First-principles data

Formula & Symmetry & Theory & Result \\
\hline
Ga$_{2}$SbP & No. 115 & optB88-vdW & cell volume 102.7 Å³; number of atoms in the cell 4; volume per atom 25.68 Å³ \\
WRu$_{3}$N$_{4}$ & No. 156 & PET-OMat-S (machine-learned potential) & cell volume (Z = 1) 89.01 Å³ \\
NbV$_{2}$Sb & No. 40 & DFT-PBEsol & cell volume (Z = 4) 251.5 Å³ \\
Al$_{3}$Ga$_{3}$PAs$_{2}$Sb$_{3}$ & No. 8 & DFT (r2SCAN) & cell volume (Z = 2) 611.2 Å³; volume per atom 25.47 Å³ \\